Simulation summary

Crystal; Symmetry; Functional; Remark; Result
MnTiN2; P2/c, monoclinic; DFT-r2SCAN; -; net moment 0.00 μB/formula unit
Ra2CaMoO6; Fm-3m, cubic; DFT-r2SCAN; -; total spin moment per formula unit 0.00 μB
TaGa; P4/mmm, tetragonal; DFT-r2SCAN; -; magnetic moment 0.00 μB/formula unit
PbCeAuTe3; P21/m, monoclinic; r²SCAN+rVV10; -; total magnetic moment 0.00 μB/formula unit
alpha-lithium iridate; -; PBE0; in its own antiferromagnetic order; magnetic moment per formula unit 0.00 μB
ScMn2B6; Immm, orthorhombic; DFT-r2SCAN; -; magnetic moment 0.00 μB per formula unit
Ba2SrRuO6; I4/m; DFT-r2SCAN; -; magnetic moment 2.0 μB/formula unit
L10 MnNi; P4/mmm; DFT-r2SCAN; -; total magnetic moment 0.00 μB/formula unit
WOBr2; C2/m, monoclinic; optB86b-vdW; -; magnetic moment 0.00 μB per formula unit
manganese(II) chromate; P21/c, monoclinic; DFT-HSE06; -; total magnetic moment 5.00 μB/formula unit
FeIBr2; C2/c; DFT-r2SCAN; -; magnetic moment 0.00 μB/formula unit
NaCo(HCO2)3; C2, monoclinic; r²SCAN+U; -; magnetic moment 0.00 μB/formula unit
Sc2GaC; P63/mmc, hexagonal; DFT-r2SCAN; -; total magnetic moment 0.00 μB/formula unit
Cs3W2Si2N8; Pmm2, orthorhombic; DFT-r2SCAN; the magnetic order is undecided; total spin moment per formula unit 0.99 μB
NaCu3O4; Pm-3n; r²SCAN+U+rVV10; -; magnetic moment 0.00 μB per formula unit
Cs4RaU3O12; Im-3, cubic; DFT-r2SCAN; -; net moment per formula unit 0.00 μB
Co3Ge2; P-6m2, hexagonal; DFT-PBE; other calculations of this phase find no net moment; magnetic moment 1.93 μB/formula unit
CrIr2Te4; C2/m, monoclinic; HSE12s; another spin order may be lower; net moment 4.18 μB per formula unit
LuOsSi; Pnma, orthorhombic; DFT-r2SCAN; -; magnetic moment 0.00 μB per formula unit
cubic Heusler Ni2MnGa; -; DFT-HSE06; -; net magnetic moment 6.0 μB/formula unit
OsAgO4; I-4, tetragonal; optB86b-vdW; another spin order may be lower; magnetic moment 0.65 μB per formula unit
CsCl-type TiCo; -; DFT-PBEsol; -; net moment 0.77 μB per formula unit
MnFe5B3; Cmcm, orthorhombic; DFT-r2SCAN; the magnetic order is undecided; magnetic moment 14.18 μB per formula unit
cubic Laves phase ScCo2; -; DFT-PBEsol; -; magnetic moment 1.36 μB per formula unit